MgSO4 in Pmn21 by r²SCAN => electron effective mass for density of states calculations 0.50 m_e, effective DOS N$_c$ (T = 300 K) 8.8e+18 per cm³, energy separation to the next conduction band 1.90 eV, effective mass of holes 3.7 m_e, hole density-of-states effective mass 3.7 m_e, effective density of states in the valence band at 300 K 1.8e+20 per cm³